compound  space group  functional  remark  result
SiGe3  P3m1  PET-OMat-S (machine-learned potential)  -  cell volume 274.6 Å³; number of formula units Z 3
SrAs2O6  P-31m  DFT (LDA)  -  cell volume 111.8 Å³; number of formula units Z 1
SnGeO4  Pmmm  DFT-PBEsol  -  cell volume 130.5 Å³; number of formula units Z 2
LaNiPt4  Cmmm  SevenNet-l3i5 (machine-learned potential)  -  cell volume 218.3 Å³; number of formula units Z 2; volume per atom 18.19 Å³
TiFeIrZn  I-4m2  DFT-r2SCAN  -  cell volume 110.2 Å³; number of atoms in the cell 8
Zr7Al2ZnN11  Cm  DFT-r2SCAN  -  cell volume (126 atoms) 1542 Å³
Ge2SiN4  P2_1/m  MACE-MPA-0 (machine-learned potential)  -  cell volume (Z = 2) 167.0 Å³
FeCoNi  I4mm  MEAM (force field)  -  cell volume (6 atoms) 68.04 Å³; volume per atom 11.34 Å³
AuAgCl2  R-3m  DFT-PBE  -  cell volume (hexagonal axes) 263.8 Å³; number of atoms in the cell 12
NiPdHf2Si2  R3m  DFT (LDA)  -  cell volume (hexagonal axes, 18 atoms) 296.7 Å³
ZnRhSr  P-6m2  HSEsol  -  cell volume 67.22 Å³; number of formula units Z 1
NbIr2TiO8  Cmmm  DFT-r2SCAN  -  cell volume 264.4 Å³; number of atoms in the cell 24; volume per atom 11.02 Å³
Bi2MgLi4  I2_12_12_1  DFT-PBE  -  cell volume 629.2 Å³; number of formula units Z 4
La3Pt8Sn  R3m  DFT-r2SCAN  -  cell volume (hexagonal axes) 713.9 Å³; number of atoms in the cell 36
ZnMgLaSr  F-43m  DFT-r2SCAN  -  cell volume (16 atoms) 489.1 Å³
NiEuSbH  P3m1  DFT-r2SCAN  -  cell volume 71.84 Å³; number of formula units Z 1
MoGa3O6  R-3  r²SCAN+U  -  cell volume (hexagonal axes) 613.2 Å³; number of atoms in the cell 60
Sr3Si2O7  I4/mmm  DFT-PBE  -  cell volume 272.9 Å³; number of formula units Z 2; volume per atom 11.37 Å³
CdO  Fm-3m  PBE+U  -  cell volume (Z = 4) 109.0 Å³; volume per atom 13.63 Å³
YIr4In  F-43m  PET-OMat-S (machine-learned potential)  -  cell volume 425.8 Å³; number of formula units Z 4; volume per atom 17.74 Å³
chalcopyrite LiInSe2  I-42d  DFT-PBEsol  -  cell volume 414.7 Å³; number of formula units Z 4
Ag3CuO2  R-3m  DFT-PBEsol  -  cell volume (hexagonal axes, 18 atoms) 289.8 Å³; volume per atom 16.10 Å³
AgCaAs  P6_3mc  DFT-r2SCAN  -  cell volume (6 atoms) 133.4 Å³
Hf2Ba2Se3Te3  P-6m2  DFT-PBE  doubtful  cell volume 323.1 Å³; number of atoms in the cell 10
hexagonal close-packed Lu  -  PET-OMat-S (machine-learned potential)  -  cell volume (2 atoms) 59.02 Å³; volume per atom 29.51 Å³
PtSi  C2/m  vdW-DF3-opt2  -  cell volume 130.2 Å³; number of formula units Z 4
GeSi3O8  C2/m  rigid-ion Morse (force field)  -  cell volume 206.6 Å³; number of atoms in the cell 24; volume per atom 8.610 Å³
NbWSe2Te2  P3m1  PBE+D3(BJ)  -  cell volume (12 atoms) 270.5 Å³; volume per atom 22.54 Å³
SnCa2Sr4GeSe8  C2/m  MACE-MPA-0 (machine-learned potential)  -  cell volume 920.3 Å³; number of atoms in the cell 32; volume per atom 28.76 Å³
Ti4MgCaO10  Amm2  r²SCAN+D3(BJ)  -  cell volume (32 atoms) 439.1 Å³; volume per atom 13.72 Å³
AlIn3Sb2Bi2  Fmm2  PBE+D3(BJ)  -  cell volume 888.2 Å³; number of formula units Z 4
Ni2Cu3  R-3m  EAM (force field)  -  cell volume (hexagonal axes) 172.8 Å³; number of formula units Z 3